Simulation summary

trigonal PtBi2 (space group P31m); r2SCAN+D4; density: 12.97 g/cm³; energy above competing phases: 56 meV/atom; states at Fermi level: 0.31 per eV per atom; vs experimental value: PtBi2 (pyrite, Pa-3): density 13.526 g/cm³ (298 K)
magnesium tantalum oxide MgTa2O6 (space group Pbcn); r2SCAN meta-GGA; density: 7.86 g/cm³; energy above competing phases: -46 meV/atom; cohesive energy: 6.96 eV/atom
Sc2AgC (space group R-3m); r2SCAN meta-GGA; density: 5.090 g/cm³; mean distance to the nearest neighbour: 2.464 Å; lattice constant a: 3.381 Å; lattice constant c: 20.74 Å; mean distance from the Sc site to its 3 nearest neighbours: 2.290 Å
MoSi12As6 (space group R-3), spin polarization neglected; r2SCAN meta-GGA; density: 3.62 g/cm³; cohesive energy: 3.99 eV/atom; states at Fermi level: 0.119 per eV per atom
V2PtS4Se2 (space group C2/m); r2SCAN+D3(BJ); density: 5.722 g/cm³; mean distance to the nearest neighbour: 2.360 Å; lattice constant a: 12.38 Å; lattice constant b: 3.395 Å; lattice constant c: 8.309 Å; β of the conventional cell: 104.2 °
magnesium beryllium cadmium telluride MgBeCd2Te4 (space group P3m1); GGA-PBEsol; density: 5.156 g/cm³; mean distance to the nearest neighbour: 2.664 Å; lattice constant a: 4.407 Å; lattice constant c: 14.71 Å; mean distance from the Cd site to its 4 nearest neighbours: 2.775 Å
Pt-Al-Sn compound Pt6AlSn (space group Fm-3m); r2SCAN meta-GGA; density: 17.60 g/cm³; energy above competing phases: 23 meV/atom; cohesive energy: 5.64 eV/atom; states at Fermi level: 0.50 per eV per atom
melt-quenched amorphous Sb0.22Se0.242S0.538; a learned potential (remark: the network and its density may be an artifact of the potential); density: 3.771 g/cm³; number density: 35.973 atoms/nm³
melt-quenched amorphous hafnium aluminum oxynitride (Al/(Hf+Al) = 0.27, N/(N+O) = 0.4); r2SCAN+rVV10 (remark: a learned potential made the glass); density: 8.517 g/cm³; Young's modulus: 165 GPa; mean coordination of the cations: 5.55; mean bond length: 2.072 Å; formation energy: -2.75 eV/atom
Sc-Zr-Pd compound ScZrPd6 (space group P4/mmm); r2SCAN meta-GGA; density: 10.17 g/cm³; energy above competing phases: -5 meV/atom; cohesive energy: 5.17 eV/atom; states at Fermi level: 0.21 per eV per atom
C28H32ZnO9 (space group C2); HSE06+D3; density: 1.526 g/cm³; mean distance to the nearest neighbour: 1.142 Å; lattice constant a: 29.49 Å; lattice constant b: 5.773 Å; lattice constant c: 7.418 Å; β of the conventional cell: 95.44 °
melt-quenched amorphous Zr0.5Si0.22Hf0.2La0.08O1.96; r2SCAN+rVV10 (remark: a learned potential made the glass); density: 5.758 g/cm³; Young's modulus: 113.794 GPa; mean coordination of the cations: 6.034; mean bond length: 2.093 Å; formation energy: -3.531 eV/atom